DFT results

Task: estimate the r2SCANh result for double perovskite Ba2MgWO6 (Fm-3m).
Answer: total magnetization 0.00 μB per formula unit

Task: estimate the PBEsol result for orthorhombic La2YMn4Sn4 (Immm, #71) (remark: not the ground state).
Answer: total magnetization 13.86 μB per formula unit

Task: estimate the PBE result for FeICl2 (C2).
Answer: total magnetization 0.00 μB per formula unit

Q: What does r2SCAN give for monoclinic CsNiO2 (C2/c, #15)?
A: The total magnetization is 0.00 μB per formula unit.

Task: estimate the PBEsol result for MnCo2Al5 (I4/mmm) (remark: another spin order may be lower).
Answer: total magnetization 1.86 μB per formula unit

Task: estimate the r2SCAN result for monoclinic Sr2CuPtO6 (P21/c, #14).
Answer: total magnetization 3.0 μB per formula unit

Task: estimate the PBE+U result for rhombohedral Li3Ni3VO8 (R-3m, #166) (remark: another spin order may be lower).
Answer: total magnetization 4.00 μB per formula unit

Task: estimate the WC result for rhombohedral NaTiAlTaO6 (R3, #146) (remark: another spin order may be lower).
Answer: total magnetization 1.0 μB per formula unit

Task: estimate the r2SCAN+rVV10 result for monoclinic CsRbBeSiTe4 (C2, #5).
Answer: total magnetization 0.00 μB per formula unit

Q: What does PBEsol give for hexagonal Ti3Re2Ge3 (P63/mcm, #193)?
A: The total magnetization is 0.00 μB per formula unit.

Task: estimate the r2SCAN+U+rVV10 result for trigonal RbNiInBr6 (P312, #149).
Answer: total magnetization 2.00 μB per formula unit

Task: estimate the r2SCAN result for monoclinic BaB2O4 (C2/c, #15).
Answer: total magnetization 0.00 μB per formula unit

Task: estimate the PBE result for rhombohedral CoFeF6 (R-3, #148).
Answer: total magnetization 1.00 μB per formula unit

Task: estimate the PBE result for rhombohedral CsK2Ag3Bi2 (R-3m, #166).
Answer: total magnetization 0.00 μB per formula unit

Task: estimate the vdW-DF-cx result for monoclinic SbTe2Se6 (C2/m, #12).
Answer: total magnetization 0.00 μB per formula unit

Task: estimate the r2SCAN result for K2Au3Te3 (P63/mcm).
Answer: total magnetization 0.00 μB per formula unit

Task: estimate the rMS-RPBEl result for rhombohedral Sc2FeVO6 (R3, #146) (remark: another spin order may be lower).
Answer: total magnetization 6.30 μB per formula unit

Task: estimate the r2SCAN result for tetragonal Y4Al2Te (I-42d, #122).
Answer: total magnetization 0.00 μB per formula unit

Q: What does r2SCAN give for HfNiIr2 (P4/mmm)?
A: The total magnetization is 0.00 μB per formula unit.

Task: estimate the PBEsol result for rhombohedral ScTi2VO6 (R3, #146) (remark: other calculations of this phase find no net moment).
Answer: total magnetization 1.97 μB per formula unit

Q: What does r2SCAN+rVV10 give for Sc3Bi2Te (P63/mmc)?
A: The total magnetization is 0.00 μB per formula unit.

Task: estimate the PBE result for Na2Mn3F8 (R-3m).
Answer: total magnetization 0.00 μB per formula unit

Q: What does r2SCAN give for rhombohedral TlRhO3 (R3c, #161)?
A: The total magnetization is 0.00 μB per formula unit.

Task: estimate the PBEsol result for orthorhombic BaSr2RuO5 (Imm2, #44).
Answer: total magnetization 0.42 μB per formula unit

Q: What does r2SCAN give for cubic LiNi2Si (Fm-3m, #225)?
A: The total magnetization is 0.00 μB per formula unit.

Q: What does r2SCAN give for monoclinic Nd4N2Se3 (C2/c, #15) (remark: 4f moments left out)?
A: The total magnetization is 0.00 μB per formula unit.

Task: estimate the PBE+D3 result for Nd3Ni13B2 (P6/mmm) (remark: in its own antiferromagnetic order; 4f moments left out).
Answer: total magnetization 0.00 μB per formula unit

Q: What does PBEsol give for Ca2TiRuO6 (P4/mmm)?
A: The total magnetization is 0.34 μB per formula unit.

Q: What does rSCAN give for tetragonal CoNb2O6 (P42/mnm, #136) (remark: other calculations of this phase find no net moment)?
A: The total magnetization is 3.00 μB per formula unit.

Q: What does r2SCAN+rVV10 give for monoclinic CsGeBr2Cl (Cm, #8)?
A: The total magnetization is 0.00 μB per formula unit.

Task: estimate the HSE06 result for monoclinic LiFeSn2O6 (C2/c, #15) (remark: not the ground state).
Answer: total magnetization 5.0 μB per formula unit

Q: What does r2SCAN+U give for orthorhombic Li2FeO4 (Fddd, #70)?
A: The total magnetization is 0.00 μB per formula unit.